Computed values

1. Sb<sub>3</sub>Se<sub>2</sub> (R-3m): DFT (LDA) unit-cell volume (hexagonal axes, Z = 3) 394.3 Å³
2. α-nickel(II) sulfide: revTPSS unit-cell volume 53.60 Å³, number of atoms in the cell 4
3. MgCdIn (F-43m): DFT (r2SCAN) unit-cell volume (Z = 4) 299.6 Å³, volume per atom 24.96 Å³
4. Hf<sub>4</sub>CN<sub>2</sub> (P1): DFT (PBEsol) unit-cell volume 93.06 Å³, number of atoms in the cell 7